DFT results

With r2SCAN, we obtain for AlB2-type HfB2 in P6/mmm a resistivity at 300 K of 5.0 μΩ cm. Measurements on it find a resistivity of 9 μΩ cm (hexagonal). With PBEsol, we obtain for Mo2RhPt in P4mm (on the lattice of Ru2RhPt) a resistivity at 300 K of 9.5 μΩ cm. With PBEsol, we obtain for MgAlSi in P4/nmm, No. 129 a resistivity at 300 K of 9.9 μΩ cm. With r2SCAN, we obtain for Sc2RuPt in Fm-3m, No. 225 a resistivity at 300 K of 3.8 μΩ cm. Calculations on W2SiP in P-6m2, No. 187 with PBEsol yield a resistivity at 300 K of 15.4 μΩ cm. Calculations on γ-TiAl in P4/mmm (-1.6% uniaxial strain along [110]) with PBEsol yield a resistivity at 300 K of 19.9 μΩ cm. Experimentally, unstrained TiAl (phase not stated) has a resistivity of 48.5 μΩ cm (fused sample). With PBEsol, we obtain for ordered Ta0.75Nb0.25C in Cmmm, No. 65 a resistivity at 300 K of 18.0 μΩ cm. With r2SCAN, we obtain for LiCa2Pt2 in Immm, No. 71 a resistivity at 300 K of 7.9 μΩ cm. With r2SCAN, we obtain for δ-hafnium(III) nitride (5 GPa) a resistivity at 300 K of 14.4 μΩ cm. In the lab, HfN (cubic, Fm-3m) at ambient pressure shows a resistivity of 33 μΩ cm (298 K). Calculations on hexagonal tungsten monocarbide (+2.4% [0001] uniaxial strain, lateral dimensions fixed) with r2SCAN yield a resistivity at 300 K of 13.9 μΩ cm. Measurements on unstrained WC (P-6m2) find a resistivity of 20 μΩ cm (298 K). With PBEsol, we obtain for WIrGe2 in Fm-3m, No. 225 a resistivity at 300 K of 24.7 μΩ cm. Calculations on HfMoN2 in P-6m2, No. 187 with r2SCAN (remark: doubtful) yield a resistivity at 300 K of 129.2 μΩ cm. Calculations on Hf2ZrTiN4 in I4/mmm, No. 139 with PBEsol yield a resistivity at 300 K of 17.8 μΩ cm. With r2SCAN, we obtain for SiTaC2 in R-3m a resistivity at 300 K of 20.4 μΩ cm. Calculations on PtCuInSn in P3m1, No. 156 with PBEsol yield a resistivity at 300 K of 9.7 μΩ cm. With PBEsol, we obtain for AuCu in P4/mmm, No. 123 (using the NiCu cell parameters) a resistivity at 300 K of 1.3 μΩ cm. In the lab, unstrained AuCu (Fm-3m) shows a resistivity of 14 μΩ cm (atomically disordered). With PBEsol, we obtain for NaLaGe4 in P-3m1, No. 164 a resistivity at 300 K of 53.9 μΩ cm. With r2SCAN, we obtain for antiperovskite Sc3SnC a resistivity at 300 K of 25.5 μΩ cm. With r2SCAN, we obtain for rock-salt HfC in Fm-3m (at 16 GPa) a resistivity at 300 K of 10.6 μΩ cm. In the lab, HfC (cubic, Fm-3m) at ambient pressure shows a resistivity of 40 μΩ cm (293 K). With r2SCAN, we obtain for rocksalt titanium(IV) carbide (ε_[111] = -1.5%, uniaxial) a resistivity at 300 K of 11.6 μΩ cm. Measurements on unstrained TiC (Fm-3m) find a resistivity of 52 μΩ cm. With PBEsol, we obtain for WTaCuAl5 in P4/mmm, No. 123 a resistivity at 300 K of 67.3 μΩ cm. Calculations on NbC in P-6m2 (on the lattice of MoC) with r2SCAN yield a resistivity at 300 K of 42.9 μΩ cm. Experimentally, unstrained NbC (Fm-3m) has a resistivity of 34 μΩ cm (293 K). With r2SCAN, we obtain for Ta in Im-3m (at 4.5 GPa) a resistivity at 300 K of 13.1 μΩ cm. Experiment gives Ta (Im-3m) at ambient pressure a resistivity of 13.4 μΩ cm (293 K). Calculations on face-centered cubic gold with r2SCAN yield a resistivity at 300 K of 2.9 μΩ cm. As measured, it has a resistivity of 2.35 μΩ cm (DC).